Computed values

1. orthorhombic MnTiSi2 (No. 31): PET-OMat-S (machine-learned potential) unit-cell volume 106.0 Å³, number of atoms in the cell 8
2. ScGaO3 (R-3): SevenNet-0 (machine-learned potential) unit-cell volume (hexagonal axes) 329.6 Å³, number of formula units Z 6
3. orthorhombic CuSm2RbSe4 (No. 63): DFT-r2SCAN unit-cell volume 878.1 Å³, number of formula units Z 4
4. hexagonal RuNbZrN3 (No. 182): DFT-HSE06 unit-cell volume 129.8 Å³, number of atoms in the cell 12
5. tetragonal Cs4OBrI (No. 107): r2SCAN+D3(BJ)-ATM unit-cell volume 621.0 Å³, number of formula units Z 2
6. cubic Mg3NSb (No. 221): TM unit-cell volume (Z = 1) 80.92 Å³
7. cubic LiRb3O2 (No. 224): DFT-PBEsol unit-cell volume 267.2 Å³, number of formula units Z 2
8. In2BiSe (R-3m): MS-B86bl unit-cell volume (hexagonal axes, 12 atoms) 335.2 Å³
9. orthorhombic GaPdRhCa2 (No. 44): MACE-MPA-0 (machine-learned potential) unit-cell volume (10 atoms) 214.8 Å³
10. orthorhombic GaIn3P2As2 (No. 38): DFT-HSE06 unit-cell volume (16 atoms) 410.6 Å³
11. monoclinic Ge (germanium) (No. 12): Tersoff (force field) unit-cell volume (16 atoms) 383.4 Å³, volume per atom 23.96 Å³
12. trigonal ZnCdTe2 (No. 156): DFT (LDA) unit-cell volume 121.4 Å³, number of formula units Z 1
13. tetragonal In2ZnSiO6 (No. 87): DFT (LDA) unit-cell volume (20 atoms) 200.2 Å³, volume per atom 10.01 Å³
14. cubic Sc4N3 (No. 221): DFT-PBEsol unit-cell volume (Z = 1) 89.18 Å³
15. orthorhombic MoTi2Ge2Si4 (No. 21): DFT-r2SCAN unit-cell volume 257.6 Å³, number of atoms in the cell 18
16. tetragonal B2AsP (No. 115): DFT-PBEsol unit-cell volume 50.21 Å³, number of formula units Z 1